Computed values

| Crystal | Symmetry | Case | Method | Remark | Result |
|---|---|---|---|---|---|
| HfTiCoIn | P4mm | +1% uniaxial strain along [110] | SevenNet-l3i5 (machine-learned potential) | - | volume 17.7 Å³ per atom |
| Tl3PaSb3S8 | R-3m | - | HSE06 | - | calculated band gap 0.74 eV |
| antimony oxysulfide | C2/m | - | r2SCAN+rVV10 | has imaginary modes; without LO-TO splitting | highest zone-center phonon 629 cm⁻¹ |
| ordered Cs0.5Na0.5H2N | Pm | - | PBEsol | - | lowest optical phonon at the zone centre (negative if imaginary) -330.2 cm⁻¹; mean electronic relative permittivity 2.737; long-wavelength refractive index (mean over directions) 1.655 |
| Li2H6SO3 | Amm2 | - | SevenNet-0+D3(BJ) (machine-learned potential) | - | highest zone-centre vibration of the computed cell 3556 cm⁻¹ |
| LaBiRu2O7 | Imma | - | HSE06 | - | electronic permittivity 7.88; refractive index 2.81; birefringence 0.218; reflectance below the gap 0.225; electronic polarisability 23.4 Å³ per formula unit |
| TaSnS2Se2 | P-3m1 | Sn_Ta^{0}, 24-atom cell | optB88-vdW | - | density of states within about 0.4 eV of the Fermi level 0.261 states/eV per atom |
| HfZr2Au6 | C2/m | - | r2SCAN | - | permittivity at 633 nm (ε1) 6.3; permittivity at 633 nm (ε2) 21 |
| RuRh2Pt | P4/mmm | - | r2SCAN | - | shear modulus 159 GPa; Young's modulus 404 GPa; Poisson ratio 0.27; density 14.8 g/cm³; hydrostatic bulk modulus 292 GPa; universal anisotropy index 0.23 |
| Tl5Cu4Sc10S20 (110) | Cmcm | - | r2SCAN+rVV10 | - | surface energy 0.68 J/m² |
| Ta3N5(001) with a CsAgO(101) overlayer | - | - | r2SCAN+rVV10 | - | work of separation 1.04 J/m²; shortest distance across 1.97 Å; interface dipole -2.36 eV |
| InAlPSb | P3m1 | - | r2SCAN | - | lattice constant a 4.262 Å; lattice constant c 6.993 Å; density 4.446 g/cm³; mean distance to the nearest neighbour 2.496 Å |
| Y2Pd3Ag2 | C2/m | - | r2SCAN | - | interband ε2 (0.5 eV) 73; interband ε2 (0.75 eV) 45; interband ε2 (1 eV) 27; interband ε2 (1.25 eV) 22; interband ε2 (1.5 eV) 19; interband ε2 (2 eV) 12 |
| Ta4Mo3Pt | Pmmm | - | r2SCAN | - | interband ε2 (0.5 eV) 61; interband ε2 (0.75 eV) 45; interband ε2 (1 eV) 43; interband ε2 (1.25 eV) 44; interband ε2 (1.5 eV) 40; interband ε2 (2 eV) 36 |
| LuCrO4Cl | C2/m | - | r2SCAN | - | energy above hull 0.0 meV/atom; cohesive energy 5.42 eV/atom; density 5.05 g/cm³ |
| BaFeSn2F8 | P-1 | - | r2SCAN+U | - | isochoric specific heat at 298 K 0.466 J/(g K) |